First-principles data

[r2SCAN+U] trigonal NiGeF6 (space group #163): mean Bader atomic volume of nickel = 8.8 Å³, mean Bader atomic volume of germanium = 5.4 Å³, mean Bader atomic volume of fluorine = 12.4 Å³
[r2SCAN+rVV10] monoclinic BaLaBi2S6 (space group #14): electron mass parallel to the a-axis = 0.21 mₑ, me* (⊥ ab) = 5.3 mₑ, me*[010] = 8.1 mₑ
[r²SCAN] trigonal BaLaMg2Sn2 (space group #164): real part of the dielectric constant at a wavelength of 633 nm = 6.0, imaginary part of the relative permittivity at 633 nm = 15
[r2SCAN + spin-orbit coupling] Zr3AlC2 MAX phase (space group #194), conduction electrons (remark: The undoped crystal's own electrons and holes change the coefficient by 10 μV/K or more up to 10²¹ per cm³ at 300 K, up to 10²¹ at 600 K and up to 10²¹ at 900 K, and the second set's often at heavier doping and lower temperature too. Those values, of which some even have their sign reversed, hang on the overlap, and on giving electrons and holes the same relaxation time. r2SCAN can close a real gap. HSE06 gives these bands no gap): thermoelectric power (TEP) at 300 K with doping of 1e+18 per cubic centimetre = 7 μV K⁻¹, thermoelectric power (TEP) at 300 K with doping of 1e+19 per cubic centimetre = 7 μV K⁻¹, thermoelectric power (TEP) at 300 K with doping of 1e+20 per cubic centimetre = 7 μV K⁻¹
[r2SCAN+rVV10] tetragonal Ca4P2Te (space group #122): phonon cutoff frequency = 337 cm^-1, maximum ωLO(Γ) = 337 cm^-1, phonon band center = 172 cm^-1, equivalent Debye temperature for the first phonon frequency moment = 329 K, largest phonon DOS gap = 0 cm^-1, E_ZPE = 31.9 meV/atom
[r²SCAN] tetragonal Ca4Al6WO16 (space group #82): E_above_hull = 35 meV/atom, cohesion energy = 6.28 eV atom⁻¹, calculated density = 3.13 g/cm3, formation energy with SOC = -3.189 eV atom⁻¹
[r2SCAN+rVV10] monoclinic CuAl(10-1)/rhombohedral magnesium cyanamide (01-12) interface: shortest nearest-neighbour distance across the interface = 1.96 Å, interface dipole = 1.89 eV
[r2SCAN + spin-orbit coupling] tetragonal Ca2Bi (space group #139) (remark: The undoped crystal's own electrons and holes change the coefficient by 10 μV/K or more up to 10¹⁹ per cm³ at 300 K, up to 10²⁰ at 600 K and up to 10²¹ at 900 K, and the second set's often at heavier doping and lower temperature too. Those values, of which some even have their sign reversed, hang on the gap, and on giving electrons and holes the same relaxation time. r2SCAN usually makes a gap too narrow. HSE06 gives these bands a gap of 0.44 eV): carrier concentration n = p in the undoped material at 300 K = 5.8e+18 per cm³, carrier concentration n = p in the undoped material at 600 K = 5.9e+19 per cm³, carrier concentration n = p in the undoped material at 900 K = 1.6e+20 per cm³
[r²SCAN] monoclinic Sc3GaO (space group #12): 3d-projected local density of states at the Fermi level per eV per scandium atom = 0.68, 4s-projected local density of states at the Fermi level per eV per gallium atom = 0.010, 4p-projected local density of states at the Fermi level per eV per gallium atom = 0.24, 2p-projected local density of states at the Fermi level per eV per oxygen atom = 0.038
[r²SCAN] monoclinic TiRhSn (space group #8), 300 K: cubic anharmonic force as a percentage of the harmonic force at classical thermal displacements = 15, percent of heat-carrying phonon scattering due to four-phonon processes = 4, coherence contribution to lattice thermal conductivity in percent = 1
[r²SCAN] BeCd2ZnS4 (space group R3m), -2.4% uniaxial strain along [11-20]: lowest q = 0 optical phonon frequency ν_opt (minus sign if imaginary) = 30.60 cm^-1, mean electronic dielectric constant ε∞ = 5.412, orientationally averaged refractive index in the long-wavelength limit = 2.326
[r²SCAN] monoclinic Sr2BiTaO6 (space group #12): 11 component of the elastic stiffness tensor in Voigt notation = 236 GPa, 12 component of the elastic stiffness tensor in Voigt notation = 66.8 GPa, 13 component of the elastic stiffness tensor in Voigt notation = 108 GPa, 22 component of the elastic stiffness tensor in Voigt notation = 216 GPa, 23 component of the elastic stiffness tensor in Voigt notation = 116 GPa, 33 component of the elastic stiffness tensor in Voigt notation = 233 GPa